DFT results

ordered BaSe0.8Te0.2 in No. 87 (in the Sr5Se4Te lattice) was studied in PBEsol, where its incompressibility equals 73 GPa.

Within r2SCAN, Ag2ZnSiO4 in No. 7 is found to have an incompressibility of 113 GPa.

Sc4SnAsTe2 in No. 10 was studied in r2SCAN, where its incompressibility equals 70 GPa.

Within r2SCAN, Na5Hf2F13 in C2/m is found to have an incompressibility of 52 GPa.

Within r2SCAN, CaScPd6 in P4/mmm is found to have an incompressibility of 127 GPa.

PdAsSe in No. 198 was studied in PBEsol, where its incompressibility equals 114 GPa.

ScMoB2 in Amm2 was studied in r2SCAN, where its incompressibility equals 205 GPa.

CaMg(SO4)2 in No. 164 was studied in r2SCAN, where its incompressibility equals 82 GPa.

KSrHfWO6 in No. 216 was studied in r2SCAN+rVV10, where its incompressibility equals 197 GPa.

MgHgSn2P4 in No. 82 was studied in r2SCAN+rVV10, where its incompressibility equals 66 GPa.

Mg2GeO4 in No. 74 was studied in PBEsol, where its incompressibility equals 152 GPa. In experiments on Mg2GeO4 (olivine, Pnma), the bulk modulus is 120 GPa (single crystal, 298 K, adiabatic).

Nb5Bi in No. 65 was studied in r2SCAN, where its incompressibility equals 165 GPa.

Ag7Cu in No. 69 was studied in EAM (force field), where its incompressibility equals 112 GPa.

CaCdSe2 in No. 166 was studied in PET-OMat-S+D3(BJ) (machine-learned potential), where its incompressibility equals 57 GPa.

GdRu4B4 in No. 142 was studied in r2SCAN, where its incompressibility equals 255 GPa.

Within rVV10, Zr2SSe3 in Cm (remark: doubtful: it relaxed to a cell whose proportions differ from the given one's by over 8%) is found to have an incompressibility of 82 GPa.

Within PET-OMat-S (machine-learned potential), Mg6CuGa2 in No. 189 is found to have an incompressibility of 50 GPa.

Y3ReO7 in No. 20 was studied in r2SCAN, where its incompressibility equals 154 GPa.

Mo3S4 in No. 2 was studied in r2SCAN, where its incompressibility equals 126 GPa.

Within r2SCAN, Pd6InSb2 in P-62m is found to have an incompressibility of 138 GPa.

Within r2SCAN, MnAl2Si in No. 194 is found to have an incompressibility of 132 GPa.

Within r2SCAN, La3Cu in No. 63 is found to have an incompressibility of 31 GPa.

Mn6GePo4 in No. 129 was studied in r2SCAN+rVV10, where its incompressibility equals 24 GPa.

Mg3MnSe4 in P-43m was studied in r2SCAN+rVV10, where its incompressibility equals 52 GPa.